{"compound": "L10 iron palladium(101)", "method": "RPBE", "remark": "on (101), nearest to Fe", "activation barrier Ea for dissociating gaseous H₂ on the surface, calculated with the RPBE functional [eV]": 0.16, "ETS for H₂ dissociation in RPBE [eV]": 0.16}